{"compound": "orthorhombic Ir5Si", "space_group": "Cmmm, No. 65", "method": "optB88-vdW", "density of states N(E) averaged over approximately EF ± 0.2 eV [states/eV per atom]": 0.825}
{"compound": "orthorhombic PtIrRuTi", "space_group": "Pmmm, No. 47", "method": "PBEsol", "density of states N(E) averaged over approximately EF ± 0.2 eV [states/eV per atom]": 0.777, "mean magnitude of the group velocity on the Fermi surface [10⁵ m/s]": 4.412, "polycrystalline shear modulus in the Voigt-Reuss-Hill approximation [GPa]": 172.2, "Hill-averaged Young's modulus [GPa]": 432.2, "isotropically averaged Drude plasma energy [eV]": 5.859, "bulk resistivity × MFP, directional mean [10⁻¹⁶ Ω m²]": 7.414}
{"compound": "tetragonal SnCu4", "space_group": "I4/m, No. 87", "system": "(001) biaxial strain, ε∥ = +1.6%, ε⊥ = 0", "method": "r²SCAN", "density of states N(E) averaged over approximately EF ± 0.2 eV [states/eV per atom]": 0.248, "energy difference ΔE with respect to the unstrained lattice [meV atom⁻¹]": 5.641, "mean in-plane normal stress in the tension-positive convention [GPa]": 3.947}
{"compound": "orthorhombic Y3ZnN", "space_group": "Pmmm, No. 47", "method": "r2SCAN+SOC", "density of states N(E) averaged over approximately EF ± 0.2 eV [states/eV per atom]": 0.629}
{"compound": "trigonal Pd2Pt7", "space_group": "P-31m, No. 162", "method": "r²SCAN", "density of states N(E) averaged over approximately EF ± 0.2 eV [states/eV per atom]": 1.800}
{"compound": "tetragonal Pt5ScAs", "space_group": "P4/mmm, No. 123", "system": "fixed ScPt5P cell", "method": "PBEsol", "density of states N(E) averaged over approximately EF ± 0.2 eV [states/eV per atom]": 0.194, "polycrystalline shear modulus in the Voigt-Reuss-Hill approximation [GPa]": 98.75, "Hill-averaged Young's modulus [GPa]": 263.7, "C11 [GPa]": 375.3, "C12 [GPa]": 216.8, "C13 [GPa]": 210.3}
{"compound": "orthorhombic Sc3GeTe2(001) surface", "space_group": "Fddd, No. 70", "system": "film thickness 6.0 Å", "method": "HISS", "density of states N(E) averaged over approximately EF ± 0.2 eV [states/eV per atom]": 0.379}
{"compound": "rhombohedral AgMg2O6Br", "space_group": "R3, No. 146", "system": "fixed Mg2AgO6I cell", "method": "PBEsol", "density of states N(E) averaged over approximately EF ± 0.2 eV [states/eV per atom]": 0.873}
{"compound": "tetragonal AuMnSc2C", "space_group": "P4/mmm, No. 123", "system": "at 6 GPa", "method": "AM05", "remark": "not the ground state", "density of states N(E) averaged over approximately EF ± 0.2 eV [states/eV per atom]": 0.781, "spin polarisation in the vicinity of the Fermi level [%]": -30.89, "largest single-site spin moment (m_max) [μ_B]": 2.278}
{"compound": "monoclinic In2Cu3Pd4(100) surface", "space_group": "C2/m, No. 12", "system": "film thickness 8.0 Å", "method": "PBEsol", "density of states N(E) averaged over approximately EF ± 0.2 eV [states/eV per atom]": 0.461}
{"compound": "orthorhombic CuScB(100) surface", "space_group": "Cmcm, No. 63", "system": "film thickness 3.4 Å", "method": "HSE06", "density of states N(E) averaged over approximately EF ± 0.2 eV [states/eV per atom]": 0.840}
{"compound": "orthorhombic Al3NiCoIr", "space_group": "Amm2, No. 38", "method": "PBEsol", "density of states N(E) averaged over approximately EF ± 0.2 eV [states/eV per atom]": 0.524, "spin polarisation in the vicinity of the Fermi level [%]": -4.80, "largest single-site spin moment (m_max) [μ_B]": 0.259}
{"compound": "trigonal Sn2Ni3Co", "space_group": "P-3m1, No. 164", "system": "-2.4% equibiaxial strain in (0001)", "method": "HISS", "density of states N(E) averaged over approximately EF ± 0.2 eV [states/eV per atom]": 0.419}
{"compound": "ZrNb2CN2", "space_group": "I4mm", "method": "PBEsol", "density of states N(E) averaged over approximately EF ± 0.2 eV [states/eV per atom]": 0.342, "polycrystalline shear modulus in the Voigt-Reuss-Hill approximation [GPa]": 162.5, "Hill-averaged Young's modulus [GPa]": 410.8, "C11 [GPa]": 527.8, "C12 [GPa]": 291.3, "C13 [GPa]": 121.2}
{"compound": "BaCaCu2Si2", "space_group": "P-3m1", "system": "(11-20) surface, 6.1 Å film", "method": "HSE06", "density of states N(E) averaged over approximately EF ± 0.2 eV [states/eV per atom]": 0.357}
{"compound": "rhombohedral Cu2LaSi", "space_group": "R-3m, No. 166", "system": "fixed LaNi2Si cell", "method": "PBEsol", "density of states N(E) averaged over approximately EF ± 0.2 eV [states/eV per atom]": 0.579, "mean magnitude of the group velocity on the Fermi surface [10⁵ m/s]": 4.751}
{"compound": "tetragonal Bi3Hf2Cu", "space_group": "P-4m2, No. 115", "method": "LDA", "density of states N(E) averaged over approximately EF ± 0.2 eV [states/eV per atom]": 0.622}
{"compound": "La2CdCu", "space_group": "P4/mmm", "system": "on the lattice of La2AgCu", "method": "PBEsol", "density of states N(E) averaged over approximately EF ± 0.2 eV [states/eV per atom]": 0.934, "mean magnitude of the group velocity on the Fermi surface [10⁵ m/s]": 3.645, "isotropically averaged Drude plasma energy [eV]": 4.460, "basal-plane Drude plasma energy ħω_p [eV]": 4.405, "c-axis Drude plasma frequency [eV]": 4.566, "bulk resistivity × MFP, directional mean [10⁻¹⁶ Ω m²]": 11.88}
{"compound": "Cu3Au-type Pd3Mn", "method": "PBEsol", "density of states N(E) averaged over approximately EF ± 0.2 eV [states/eV per atom]": 1.054, "mean magnitude of the group velocity on the Fermi surface [10⁵ m/s]": 3.090, "spin polarisation in the vicinity of the Fermi level [%]": 1.83, "largest single-site spin moment (m_max) [μ_B]": 3.934, "measured": "Pd3Mn (tetragonal, I4/mmm): ordered moment = 4.1 μB (for Mn, 77 K)"}
{"compound": "tetragonal CrTi4N5", "space_group": "I4/mmm, No. 139", "method": "PBEsol", "density of states N(E) averaged over approximately EF ± 0.2 eV [states/eV per atom]": 0.358, "spin polarisation in the vicinity of the Fermi level [%]": -13.89, "largest single-site spin moment (m_max) [μ_B]": 2.189}
{"compound": "tetragonal Re5V3", "space_group": "P4/mmm, No. 123", "method": "HSE06", "density of states N(E) averaged over approximately EF ± 0.2 eV [states/eV per atom]": 0.490, "polycrystalline shear modulus in the Voigt-Reuss-Hill approximation [GPa]": 185.2, "Hill-averaged Young's modulus [GPa]": 470.8, "C11 [GPa]": 606.4, "C12 [GPa]": 203.0, "C13 [GPa]": 217.8}
{"compound": "rhombohedral ScGeSbTe4", "space_group": "R3m, No. 160", "system": "+3% equibiaxial strain in (0001)", "method": "LDA", "density of states N(E) averaged over approximately EF ± 0.2 eV [states/eV per atom]": 0.111, "energy difference ΔE with respect to the unstrained lattice [meV atom⁻¹]": 12.03, "mean in-plane normal stress in the tension-positive convention [GPa]": 2.203}
{"compound": "trigonal Sr7Ba2(0001) surface", "space_group": "P-3m1, No. 164", "system": "film thickness 12.3 Å", "method": "HSE06", "remark": "doubtful", "density of states N(E) averaged over approximately EF ± 0.2 eV [states/eV per atom]": 1.259}
{"compound": "tetragonal Ga4Ta2Sc", "space_group": "I4/mmm, No. 139", "method": "WC", "density of states N(E) averaged over approximately EF ± 0.2 eV [states/eV per atom]": 0.397}